DFT results

| crystal | space group | system | method | result | lab value |
|---|---|---|---|---|---|
| ScInSe₂ | R3̄m, No. 166 | - | r²SCAN+rVV10, harmonic, at constant volume | harmonic phonon specific heat C_ph at 298 K using the r2SCAN functional 96.0 J/(mol K) | - |
| LaCr(PO4)2 | P-3 | - | r²SCAN+U | phonon entropy S_ph(50 K) 16 J/(mol K); phonon entropy S_ph(100 K) 53 J/(mol K); phonon entropy S_ph(200 K) 132 J/(mol K); phonon entropy S_ph(298 K) 202 J/(mol K); phonon entropy S_ph(600 K) 362 J/(mol K); phonon entropy S_ph(1000 K) 502 J/(mol K) | - |
| SnGe₄O₉ | C2, No. 5 | - | r2SCAN | phonon entropy S_ph(50 K) 24 J/(mol K); phonon entropy S_ph(100 K) 74 J/(mol K); phonon entropy S_ph(200 K) 181 J/(mol K); phonon entropy S_ph(298 K) 272 J/(mol K); phonon entropy S_ph(600 K) 473 J/(mol K); phonon entropy S_ph(1000 K) 641 J/(mol K) | - |
| Sr₂YAu₄Ga₃ | P4̄m2, No. 115 | - | r2SCAN | energy above the convex hull 92 meV/atom; atomisation energy per atom 3.67 eV/atom; density of states at the Fermi level 0.44 per eV per atom; unenhanced Sommerfeld coefficient γ 10.3 mJ/(mol K²); theoretical density 9.08 g/cm³; spin-orbit-corrected formation energy per atom -0.698 eV/atom | - |
| Sc₄CoCu₃ | P4/mmm, No. 123 | -2.4% biaxial strain in the (001) plane | PBEsol+DMFT | Sommerfeld coefficient γ 17.504 mJ/(mol K²) | - |
| orthorhombic Ru₂Si₃ | - | - | r²SCAN, harmonic | upper-to-lower edge frequency ratio of the lowest phonon band gap (r2SCAN, 1 if no gap) 1.07; DFT-r2SCAN zero point energy 51.8 meV/atom; lattice vibrational entropy (r2SCAN, T = 298 K) 110.5 J/(mol K) | - |
| PdPt₃Se₈ | R3̄, No. 148 | - | PBEsol+DMFT | Sommerfeld coefficient γ 14.81 mJ/(mol K²) | - |
| Co2ZnPb | Immm | - | PBEsol+DMFT | Sommerfeld coefficient γ 20.416 mJ/(mol K²) | - |
| hcp Ru | P63/mmc | - | PBEsol | average linear thermal expansion coefficient at room temperature 5.780 ppm/K; linear thermal expansion coefficient perpendicular to the c axis at room temperature 5.380 ppm/K; linear thermal expansivity along c at room temperature 6.579 ppm/K; heat-capacity-weighted average of the mode Grüneisen parameters at room temperature 2.061; isobaric heat capacity C_p at room temperature 23.76 J/(mol K); S_298.15 27.45 J/(mol K) | linear thermal expansion coefficient 6.4 10⁻⁶/K (298 K), linear thermal expansion coefficient 6.7 10⁻⁶/K (hcp, in the basal plane, 300 K), linear thermal expansion coefficient 8.7 10⁻⁶/K (along c, 300 K), heat capacity 23.7 J/(mol K) (273 to 373 K, mean over the range), standard entropy 6.82 cal/(mol K) (298 K, low-temperature calorimetry) |
| NbCo₃Ni₂ | P4/mmm, No. 123 | - | PBEsol+DMFT | Sommerfeld coefficient γ 85.68 mJ/(mol K²) | - |
| Ca₂NiSi₃ | Fmmm, No. 69 | - | PBEsol+DMFT at 600 K with a fixed double counting | proportion of states on the magnetic ions at the poorer edge of the DMFT band gap, defined as 0 if the gap is absent or set by a broad band 0.00 %; electronic heat capacity coefficient by DMFT 6 mJ/(mol K²) | - |
| Zn₂GaAl₆ | C2/m, No. 12 | - | r2SCAN | energy above the convex hull 105 meV/atom; atomisation energy per atom 2.93 eV/atom; density of states at the Fermi level 0.36 per eV per atom; unenhanced Sommerfeld coefficient γ 7.56 mJ/(mol K²); theoretical density 4.08 g/cm³ | - |
| CuAu-type NiPt | - | +1.5% shear strain between [001] and [100] | PBEsol+DMFT | Sommerfeld coefficient γ 14.102 mJ/(mol K²) | unstrained Pt0.5Ni0.5 (alloy, disordered fcc, Fm-3m): Sommerfeld coefficient 12.81 mJ/(mol K²) (polycrystal, disordered, low-temperature specific heat) |
| Co₂AlSi₂ | P3̄m1, No. 164 | - | PET-OMAD-S (machine-learned potential) | S_298.15 105.40 J/(mol K) | - |
| LiTl₃Mn₂Cl₉ | P3̄m1, No. 164 | - | r²SCAN+U | energy above the convex hull 35 meV/atom; density of states at the Fermi level 0.14 per eV per atom; unenhanced Sommerfeld coefficient γ 4.8 mJ/(mol K²); theoretical density 4.76 g/cm³; spin-orbit-corrected formation energy per atom -1.389 eV/atom | - |
| Rb₃PbPu₃Se₈ | R3̄m, No. 166 | - | r²SCAN+rVV10 | energy above the convex hull 32 meV/atom; atomisation energy per atom 4.08 eV/atom; density of states at the Fermi level 0.59 per eV per atom; unenhanced Sommerfeld coefficient γ 21.0 mJ/(mol K²); theoretical density 6.15 g/cm³; spin-orbit-corrected formation energy per atom -1.516 eV/atom | - |